Crystal  Symmetry  Case  Theory  Remark  Result
O5 Pb2 Te1  C2/m  -  HSE06  -  conduction-band effective mass 0.58 m_0
ordered Ge₀.₁₂₅Si₀.₈₇₅  P4̄3m  Ga dopant on a Ge site (GaGe)  HSE06  -  (0/-1) acceptor level above the valence band 0.05 eV; (0/-1) acceptor level below the conduction band 0.92 eV
Au1 Co1 La2  Amm2  -  r2SCAN  -  bandwidth of hyperbolic dispersion 0.00 eV; average interband contribution to Im(ε) in the 800–2500 nm range 34
ordered Cd₀.₅Zn₀.₅S  Cm  -  r2SCAN shifted to the HSE06 gap  -  refractive index along the b axis at 589 nm 2.42; index of refraction for 589 nm light polarized perpendicular to the bc-plane 2.42; index of refraction for c-polarized light (589 nm) 2.44
Ba2 Sn7 Zn1  P4̄m2  -  r2SCAN  -  ρλ figure of merit along the worst transport axis 150 ×10⁻¹⁶ Ω m²
MgCdZnSe3  P1  -  AM05  doubtful: it includes the strain energy of another functional's geometry  ΔH_f -0.78 eV/atom
Ge1 Mg1 P2  P4̄m2  -  r2SCAN  -  largest longitudinal piezoelectric stress constant 0.10 C/m2; largest longitudinal piezoelectric modulus d 1.1 pC/N; maximum shear piezoelectric coefficient d 1.9 pC/N; magnitude of d_h 0.0 pC/N; maximum longitudinal g coefficient 10.9 mV m/N; maximum thickness-mode electromechanical coupling coefficient k_t² 0.1 %
InGa4PAs4  R3m  -  LDA  doubtful: it includes the strain energy of another functional's geometry  ΔH_f -0.29 eV/atom